Simulation summary

With DD-r2SCANH with spin-orbit coupling, we obtain for K2Cu2GeS4 (I222, no. 23) a computed band-gap energy of 2.8 eV. As measured, K2Cu2GeS4 (monoclinic) has a band gap of 2.3 eV (single crystal).

With r2SCAN+rVV10, we obtain for Ni5V2O12 (P-1) a heat of formation of -1.6 eV/atom.